Calculations on orthorhombic GeO (germanium monoxide) (space group Pca2_1) (at a temperature of 600 K) with r2SCAN+rVV10 yield a lattice thermal conductivity (a) of 5.3 W/(m K), a lattice thermal conductivity (b) of 1.8 W/(m K) and a lattice thermal conductivity (c) of 10 W/(m K). Calculations on trigonal Ba3Ge6N4O9 (space group P3) (at a temperature of 600 K) with r2SCAN meta-GGA yield a lattice thermal conductivity (a) of 1.2 W/(m K), a lattice thermal conductivity (b) of 1.2 W/(m K) and a lattice thermal conductivity (c) of 0.84 W/(m K). With r2SCAN meta-GGA, we obtain for rhombohedral F6PdSn (space group R-3) (at a temperature of 300 K) a lattice thermal conductivity of 5.3 W/(m K), an isotopically pure lattice thermal conductivity of 5.3 W/(m K), a lattice thermal conductivity in 100 nm grains of 4.0 W/(m K), a lattice thermal diffusivity of 2.1 mm²/s, an isochoric heat capacity of 2.48 MJ/(m³ K) and a heat capacity weighted anharmonic linewidth percent of frequency of 3.3. With r2SCAN meta-GGA, we obtain for hexagonal Ba3C3CoN3 (space group P6_3/m) (at a temperature of 300 K) a lattice thermal conductivity (a) of 2.1 W/(m K) and a lattice thermal conductivity (b) of 2.1 W/(m K).